DFT results

When a ZrSiO4(100)/NbO2(100) stack is calculated with r²SCAN+rVV10 with HSE06 band edges, the valence band lineup (film measured from the substrate) is -3.59 eV and the conduction band lineup (film measured from the substrate) is 1.38 eV.

When the (11-20) surface plane of rhombohedral PtKF6 (R-3m, No. 166) (slab thickness = 7.6 Å) is calculated with HSE06 (remark: doubtful: it includes the strain energy of another functional's geometry), the surface energy is 0.01 J/m².

We ran r²SCAN+rVV10 on the TiN(100)/XeF2(101) interface and found that its shortest nearest-neighbor distance across the interface is 1.78 Å and its interface dipole barrier is -2.39 eV.

We ran r2SCAN on Sc2In2AlN5 (R3m) and found that its volume per atom is 11.3 Å3/atom.

When orthorhombic Sn2Ni2VY (Pmn21, No. 31) is calculated with r2SCAN, the formation energy from the elements is -0.42 eV atom⁻¹.

When P63/mmc Pr(0001) on Pm-3m VIr3(100) is calculated with r²SCAN+rVV10, the work of interfacial separation is 4.12 J/m², the shortest nearest-neighbor distance across the interface is 2.76 Å and the contact potential difference is -1.84 eV.

We ran revPBE+D3 on Mn2Mo3O8 (P63mc) (remark: D3 may have made this false) and found that its net magnetization is 0.00 μ_B/atom.

We ran r2SCAN on monoclinic UCa2Li3Se6 (C2/m, No. 12) and found that its energy above the convex hull is 0.0 meV/atom, its cohesion energy is 4.19 eV atom⁻¹, its crystal density is 4.76 g/cc and its spin-orbit-corrected formation energy per atom is -1.741 eV atom⁻¹.

When monoclinic YPb2KBr8 (P2/m, No. 10) is calculated with r²SCAN+rVV10 shifted to the HSE06 gap, the zero-frequency electronic refractive index is 1.98, the optical permittivity ε_opt is 3.92, the n(589 nm) is 2.06, the Δn (long-wavelength limit) is 0.047, the Δn at 589 nm is 0.052 and the V-number is 18.

We ran r²SCAN+U on the (11-20) surface plane of hexagonal delafossite FeAgO2 (terminated by a half layer of FeAgO2 over FeAgO2) and found that its surface energy is 0.97 J/m².

We ran r2SCAN on RuRhGaSi (F-43m) and found that its plasma frequency ω_p is 4.07 eV, its rms band velocity at the Fermi level is 5.38 ×10⁵ m/s and its ρ_0λ product is 21.2 ×10⁻¹⁶ Ω m².

We ran HSE06 + SOC on electrons in ZrRh3B (Pm-3m) and found that its maximum power factor per unit relaxation time (PF/τ) at room temperature is 2.2 ×10¹⁰ W/(m K² s), its maximum power factor per unit relaxation time (PF/τ) at 600 K is 8.0 ×10¹⁰ W/(m K² s) and its maximum power factor per unit relaxation time (PF/τ) at 900 K is 19 ×10¹⁰ W/(m K² s).

We ran r²SCAN with HSE06 band edges on a N dopant on an O site (N_O) in RTP (RbTiO5P) (Wyckoff site 4a, (x, y, z) = (0.11, 0.81, 0.53), atomic chemical potentials minimizing the defect formation energy) and found that its energy of defect formation with the Fermi level at the gap centre is 2.25 eV.

We ran HSE06 on a Zr dopant on an Y site (Zr_Y) in B1 YN (remark: further charges may be stable) and found that its (+/0) charge transition level above the VBM is 1.10 eV and its (+/0) charge transition level below the CBM is 0.00 eV.

When CaAu5Zn (I-4m2) is calculated with r2SCAN, the Im ε_inter at ħω = 0.5 eV is 71, the Im ε_inter at ħω = 0.75 eV is 46, the Im ε_inter at ħω = 1 eV is 37, the Im ε_inter at ħω = 1.25 eV is 36, the Im ε_inter at ħω = 1.5 eV is 28 and the Im ε_inter at ħω = 2 eV is 19.

We ran PBEsol on hexagonal In3Ni2CuMg3 (P-62m, No. 189) and found that its bulk elastic modulus is 82 GPa.

When wurtzite BP (P63mc) (+4.5% shear strain between [1-100] and [11-20]) is calculated with LDA, the hole eff. mass (directional harmonic avg.) is 0.369 m0, the E(ε) − E(0) is 12.94 meV/atom and the shear stress τ is 8.116 GPa.

We ran r²SCAN+rVV10 on rhombohedral Sn3In3Se8 (R-3m, No. 166) and found that its ρ × λ (worst axis) is 43.0 ×10⁻¹⁶ Ω m².

We ran PET-MAD-S 1.6 (machine-learned potential) on SrAlF6 (Fm-3m) (+1.2% biaxial strain in the (001) plane) and found that its volume per atom is 18.9 Å3/atom.

When trigonal VSnMnCl6 (P-31c, No. 163) is calculated with r²SCAN+U+rVV10 shifted to the HSE06 gap, the ordinary refractive index at 589 nm is 2.07 and the n (E ∥ c, λ = 589 nm) is 2.08.

We ran the study of a defect in HSE06 (in r²SCAN+rVV10's lattice) on interstitial H (H_i) in monoclinic PmTl3Cl6 (P21/c, No. 14) (remark: 4f levels left out) and found that its defect acceptor ionization energy E_A − E_V calculated with HSE06 is 2.71 eV, its deepest defect level from the nearest band edge (HSE06) is 2.02 eV, its interstitial H donor level below the CBM (HSE06) is 2.02 eV and its E_f(H_i⁺, E_F = E_VBM) from HSE06 referenced to H2(g) is -0.72 eV.

When K2BeGeTe4 (I-4) (+1% biaxial strain in the (001) plane) is calculated with r2SCAN, the a is 7.832 Å, the c lattice constant is 8.893 Å, the crystal density is 4.080 g/cc, the average nearest-neighbor distance is 2.755 Å, the distance from tellurium to the closest atom in its first coordination shell is 2.461 Å and the longest Te–neighbour distance in the first coordination sphere is 2.625 Å.

We ran r2SCAN on monoclinic IrHf (P21/m, No. 11) and found that its DOS at E_F with SOC is 0.42 per eV per atom and its E_coh (SOC) is 7.21 eV atom⁻¹.

We ran r2SCAN on tetragonal RuNi3La2Ge4 (P-4m2, No. 115) and found that its Im ε_inter at ħω = 3 eV is 11 and its Im ε_inter at ħω = 5 eV is 8.8.